| Formula | Symmetry | Theory | Remark | Result |
|---|---|---|---|---|
| potassium lithium phosphide (KLi2P) | #59 | LAK | - | magnetic moment 0.00 μB per formula unit |
| AlSiTe3 | #162 | optB88-vdW | - | total spin moment per formula unit 0.00 μB |
| potassium titanium telluride (KTiTe2) | #160 | TPSS | other calculations of this phase find no net moment | total moment μ_tot 1.00 μB per formula unit |
| lithium titanium sulfide (LiTi2S4) | #156 | r²SCAN+rVV10 | - | magnetic moment per formula unit 0.00 μB |